Calculated properties

crystal	symmetry	case	method	result
V<sub>3</sub>Mn<sub>2</sub>O<sub>8</sub>	P6<sub>3</sub>	u: 8.0, double counting: following, bands: pbesol, kelvin: 600	PBEsol+DMFT at 600 K with U = 8 eV	relative DMFT spectral weight of the magnetic ions at the poorer gap edge (taken as 0 for no gap or a gap set by a wide band) 83 %
Al<sub>8</sub>Mn<sub>4</sub>Y	I4/mmm	-	r2SCAN+DMFT at 600 K with a fixed double counting	relative DMFT spectral weight of the magnetic ions at the poorer gap edge (taken as 0 for no gap or a gap set by a wide band) 0.00 %
tetragonal Mn2B	I4/mcm	j: 0.91, double counting: fixed, bands: pbesol, kelvin: 600	PBEsol+DMFT at 600 K with J = 0.91 eV and a fixed double counting	relative DMFT spectral weight of the magnetic ions at the poorer gap edge (taken as 0 for no gap or a gap set by a wide band) 0.00 %
Mn2CoSi	I-4m2	-	PBEsol+DMFT at 600 K with a fixed double counting	relative DMFT spectral weight of the magnetic ions at the poorer gap edge (taken as 0 for no gap or a gap set by a wide band) 0.00 %; average long-lived magnetic moment of the Mn atoms from DMFT 1.92 μB
NiCo<sub>3</sub>	P6<sub>3</sub>/mmc	double counting: fixed, bands: r2scan, kelvin: 600	r2SCAN+DMFT at 600 K with a fixed double counting	relative DMFT spectral weight of the magnetic ions at the poorer gap edge (taken as 0 for no gap or a gap set by a wide band) 0.00 %
MnSnP<sub>2</sub>O<sub>8</sub>	C2/m	double counting: following, bands: pbesol, kelvin: 600	PBEsol+DMFT at 600 K	relative DMFT spectral weight of the magnetic ions at the poorer gap edge (taken as 0 for no gap or a gap set by a wide band) 1 %
Nb<sub>3</sub>ZrN<sub>4</sub>	Pm-3m	-	PBEsol+DMFT at 600 K	relative DMFT spectral weight of the magnetic ions at the poorer gap edge (taken as 0 for no gap or a gap set by a wide band) 0.00 %
Co<sub>16</sub>Zr<sub>6</sub>Si<sub>7</sub>	Fm-3m	-	PBEsol+DMFT at 600 K with a fixed double counting	relative DMFT spectral weight of the magnetic ions at the poorer gap edge (taken as 0 for no gap or a gap set by a wide band) 0.00 %
Nb6Mn6BeGe5	P-62m	double counting: fixed, bands: r2scan, kelvin: 600	r2SCAN+DMFT at 600 K with a fixed double counting	relative DMFT spectral weight of the magnetic ions at the poorer gap edge (taken as 0 for no gap or a gap set by a wide band) 0.00 %
Fe<sub>3</sub>CoN<sub>4</sub>	P-43m	double counting: following, bands: r2scan, kelvin: 600	r2SCAN+DMFT at 600 K	relative DMFT spectral weight of the magnetic ions at the poorer gap edge (taken as 0 for no gap or a gap set by a wide band) 0.00 %
IrSc<sub>2</sub>O<sub>6</sub>	P4<sub>2</sub>/mnm	j: 1.1, double counting: following, bands: r2scan, kelvin: 600	r2SCAN+DMFT at 600 K with J = 1.1 eV and no U on the anions	relative DMFT spectral weight of the magnetic ions at the poorer gap edge (taken as 0 for no gap or a gap set by a wide band) 34 %
Cu3MgGe4O12	Pmma	double counting: following, bands: r2scan, kelvin: 600	r2SCAN+DMFT at 600 K	relative DMFT spectral weight of the magnetic ions at the poorer gap edge (taken as 0 for no gap or a gap set by a wide band) 43 %
Mg2Ru2O7	I4122	u: 5.0, double counting: following, bands: pbesol, kelvin: 600	PBEsol+DMFT at 600 K with U = 5 eV	relative DMFT spectral weight of the magnetic ions at the poorer gap edge (taken as 0 for no gap or a gap set by a wide band) 0.00 %
copper metastannate	Cc	double counting: following, bands: r2scan, kelvin: 600	r2SCAN+DMFT at 600 K	relative DMFT spectral weight of the magnetic ions at the poorer gap edge (taken as 0 for no gap or a gap set by a wide band) 0.00 %
TiFeLa<sub>2</sub>AsN<sub>3</sub>	P4/nmm	j: 0.72, double counting: fixed, bands: pbesol, kelvin: 600	PBEsol+DMFT at 600 K with J = 0.72 eV and a fixed double counting	relative DMFT spectral weight of the magnetic ions at the poorer gap edge (taken as 0 for no gap or a gap set by a wide band) 0.00 %
MnLiNa<sub>2</sub>As<sub>2</sub>	Ibam	-	PBEsol+DMFT at 600 K with a fixed double counting	relative DMFT spectral weight of the magnetic ions at the poorer gap edge (taken as 0 for no gap or a gap set by a wide band) 0.00 %
Ni<sub>5</sub>Co<sub>2</sub>Li	Fmm2	-	PBEsol+DMFT at 600 K with a fixed double counting	relative DMFT spectral weight of the magnetic ions at the poorer gap edge (taken as 0 for no gap or a gap set by a wide band) 0.00 %; average long-lived magnetic moment of the Co atoms from DMFT 1.00 μB
CoCaSiH	P4/nmm	double counting: fixed, bands: pbesol, kelvin: 600	PBEsol+DMFT at 600 K with a fixed double counting	relative DMFT spectral weight of the magnetic ions at the poorer gap edge (taken as 0 for no gap or a gap set by a wide band) 0.00 %
Pd<sub>14</sub>Co<sub>2</sub>S<sub>7</sub>	Fmm2	double counting: fixed, bands: pbesol, kelvin: 600	PBEsol+DMFT at 600 K with a fixed double counting	relative DMFT spectral weight of the magnetic ions at the poorer gap edge (taken as 0 for no gap or a gap set by a wide band) 0.00 %
Mo2O3	Pbcn	double counting: following, bands: r2scan, kelvin: 600	r2SCAN+DMFT at 600 K	relative DMFT spectral weight of the magnetic ions at the poorer gap edge (taken as 0 for no gap or a gap set by a wide band) 0.00 %
InTi<sub>3</sub>O	Pm-3m	double counting: fixed, bands: r2scan, kelvin: 600	r2SCAN+DMFT at 600 K with a fixed double counting	relative DMFT spectral weight of the magnetic ions at the poorer gap edge (taken as 0 for no gap or a gap set by a wide band) 0.00 %
TiMn2C	I4/mmm	double counting: fixed, bands: r2scan, kelvin: 600	r2SCAN+DMFT at 600 K with a fixed double counting	relative DMFT spectral weight of the magnetic ions at the poorer gap edge (taken as 0 for no gap or a gap set by a wide band) 0.00 %
CoW<sub>2</sub>Ti	Fm-3m	double counting: fixed, bands: pbesol, kelvin: 600	PBEsol+DMFT at 600 K with a fixed double counting	relative DMFT spectral weight of the magnetic ions at the poorer gap edge (taken as 0 for no gap or a gap set by a wide band) 0.00 %
Al<sub>2</sub>Fe<sub>3</sub>Th	Cmmm	-	r2SCAN+DMFT at 600 K with a fixed double counting	relative DMFT spectral weight of the magnetic ions at the poorer gap edge (taken as 0 for no gap or a gap set by a wide band) 0.00 %
Al<sub>4</sub>FeMn	P4/mmm	double counting: fixed, kelvin: 600	r2SCAN+DMFT at 600 K with a fixed double counting	relative DMFT spectral weight of the magnetic ions at the poorer gap edge (taken as 0 for no gap or a gap set by a wide band) 0.00 %